| formula | space group | method | remark | top zone-centre optical mode [1/cm] |
|---|---|---|---|---|
| rhombohedral Al₂Ni₅ | R3̄m, no. 166 | SevenNet-0 (machine-learned potential) | without LO-TO splitting | 341 |